First-principles data

According to r2SCAN+rVV10, Te in P63mc, hexagonal has a computed layer band gap of 0.85 eV, a computed layer least direct gap of 0.99 eV and a computed layer band gap with spin-orbit coupling of 0.51 eV. According to HSE06, MnBrF in P21/m has a computed layer band gap of 4.91 eV. At the r2SCAN+rVV10 level, AlHBr4 in C2/c shows a computed layer band gap of 4.39 eV. At the HSE06 level, As2SeS2 in P21/c shows a computed layer band gap of 2.95 eV.